Calculations on MnFeN2 (I-42d, No. 122) with r²SCAN yield a field gradient Vzz (Mn) of -1.34 ×10²¹ V/m², a field gradient's asymmetry (Mn) of 0.00, a quadrupole coupling size (Mn) of 10.7 MHz, a highest NQR line (Mn) of 3.21 MHz, a field gradient Vzz (Fe) of 0.60 ×10²¹ V/m² and a field gradient's asymmetry (Fe) of 0.00.
With r²SCAN+rVV10, we obtain for Tl2AgBr2Cl (Cmc21, No. 36) a calculated least direct gap of 2.74 eV and a calculated band gap with spin-orbit coupling of 2.48 eV.
Calculations on KHg(HF2)F4 (P-1, No. 2) with r²SCAN yield a mean Bader charge (K) of 0.93 e, a mean Bader charge (Hg) of 1.92 e, a mean Bader charge (H) of 0.73 e and a mean Bader charge (F) of -0.60 e.
Calculations on RbYbInSe3 (Cmcm, No. 63) with r²SCAN+rVV10 yield a quadrupole coupling size (In) of 188 MHz and a highest NQR line (In) of 30.6 MHz.
Calculations on γ′-Pt3Al (+1.6% biaxial strain in the (110) plane) with r²SCAN yield a volume of 15 Å³ per atom.
With r²SCAN+U, we obtain for La3MoO7 (Pmn21, No. 31) a formation energy of -3.3 eV per atom.
Calculations on antifluorite magnesium methanide (-2.25% biaxial strain in the (001) plane) with r²SCAN yield a volume of 13 Å³ per atom.
With r²SCAN, we obtain for Y3IrS2 (I4/mmm, No. 139) a mean Bader basin volume (Y) of 15.1 Å³, a mean Bader basin volume (Ir) of 33.2 Å³ and a mean Bader basin volume (S) of 27.8 Å³.
With r²SCAN, we obtain for β-trigermanium tetranitride (+2.4% shear strain between [1-100] and [11-20]) an energy relative to the unstrained cell of 1.728 meV/atom and a shear stress of 1.876 GPa.
Calculations on Rb2K2SeS (Pmn21, No. 31) (+1% biaxial strain in the (010) plane, other dimensions held) with r²SCAN yield a mean distance to the nearest neighbour of 3.284 Å, a shortest distance from K to its first shell of neighbours of 3.176 Å and a longest distance from K to its first shell of neighbours of 3.320 Å.
Calculations on C18H18N8NiO2 (P-1, No. 2) with r²SCAN+rVV10 yield an electrons per atom (filled shells, N 2p) of 3.8, a band centre from the valence band top (filled shells, N 2p) of -4.22 eV, an electrons per atom (filled shells, H 1s) of 0.7 and a band centre from the valence band top (filled shells, H 1s) of -6.19 eV.
Calculations on TaRh2Ru (P4/mmm, No. 123) with optB88-vdW yield a volume of 15 Å³ per atom.
Calculations on BaHfSi3O9(0001) (P-6c2, No. 188) (terminated by half a plane of BaHf over 3 O, from the bulk band edges) with r²SCAN yield a surface ionization energy of 3.7 eV.
Calculations on NiV2O6 (nickel(II) metavanadate) (P-1, No. 2) with r²SCAN+U yield an effective density of valence states at 300 K of 2.2e+20 per cm³, a distance to the next valence band of its spin of 0.11 eV and a distance to the valence top of the other spin of 0.13 eV.
Calculations on AuAg2 (Immm, No. 71) with PET-OMat-S (machine-learned potential) yield a volume of 18 Å³ per atom.
Calculations on a bilayer with WSe2 on top of PbBi2Te4 with r²SCAN+rVV10 yield a binding energy of 15.14 meV/Å² and a spacing of 3.60 Å.
Calculations on ScWN3 (R3c, No. 161) with r²SCAN yield a mass that the first step takes up as O2 of 8.9 %.
With GGA-PBEsol, we obtain for BaScGa (P4/nmm, No. 129) a lowest optical phonon at the zone centre (negative if imaginary) of 63.30 cm⁻¹.
Calculations on LiMnF4 (P21/c, No. 14) with r²SCAN+U shifted to the HSE06 gap yield a refractive index at long wavelengths of 1.56, an electronic permittivity of 2.44, a refractive index at 589 nm of 1.59, a birefringence at long wavelengths of 0.070, a birefringence at 589 nm of 0.065 and a Abbe number of 28.
With r²SCAN+rVV10, we obtain for GdIrCl6 (C2, No. 5) a magnetisation of 0.40 T.
Calculations on ErHg (Pm-3m, No. 221) with r²SCAN yield a formation energy of -0.6 eV per atom.
With r²SCAN+rVV10, we obtain for C10H8Cl3N3OS (P-1, No. 2) a distance to the next valence band of 0.06 eV.
Calculations on TlIn2AlF6 (P-1, No. 2) with r²SCAN yield an electrons per atom (filled shells, In 5p) of 0.6, a band centre from the valence band top (filled shells, In 5p) of -4.17 eV, an electrons per atom (filled shells, Al 3p) of 0.5, a band centre from the valence band top (filled shells, Al 3p) of -5.83 eV, an electrons per atom (filled shells, F 2p) of 5.6 and a band centre from the valence band top (filled shells, F 2p) of -4.65 eV.
With r²SCAN, we obtain for La2ZnIn (P4/mmm, No. 123) a net magnetic moment of 0.0 μB per atom.
Calculations on Zr3Sn2S5Se5 (P3m1, No. 156) with rVV10 (remark: without LO-TO splitting) yield a highest zone-center phonon frequency of 312 cm⁻¹.
With HSE, we obtain for Ag2As2O7 (C2/m, No. 12) a sizes of the largest moments within atomic spheres (Ag) of 0.53 μB.
With r²SCAN+rVV10, we obtain for NaBa2O (Cmme) a mean Bader basin volume (Na) of 63.8 Å³, a mean Bader basin volume (Ba) of 47.0 Å³ and a mean Bader basin volume (O) of 19.7 Å³.
Experimentally, Na2ZnGe2Se6 (tetragonal) has a band gap of 2.36 eV. With B3LYP, we obtain for Na2ZnGe2Se6 (I4/mcm) a calculated band gap of 2.8 eV.
Experimentally, Mg2Ge (Fm-3m) has a density of 3.09 g/cm³ (298 K). Calculations on antifluorite Mg2Ge (Fm-3m) with r²SCAN yield a density of 3.12 g/cm³, an energy above competing phases of -101 meV/atom and a cohesive energy of 2.79 eV/atom.
With r²SCAN+U+rVV10, we obtain for Fr3TiCl6 (C2/c) an energy above hull of 25 meV/atom, a density of 4.08 g/cm³ and a formation energy with spin-orbit coupling of -2.134 eV/atom.
Calculations on C14H12CdN8S2 (P-1, No. 2) with r²SCAN+rVV10 yield an energy above hull of 273 meV/atom, a cohesive energy of 4.86 eV/atom and a density of 1.85 g/cm³.
With r²SCAN shifted to the HSE06 gap, we obtain for Cs2EuF6 (P-3m1) a calculated onset above band gap of 0.45 eV, an onset of direct absorption at 10 per μm of 2.65 eV, a direct absorption at 589 nm of 0.38 per μm and an efficiency of an ideal solar cell 0.5 μm thick by direct absorption of 13.4 %.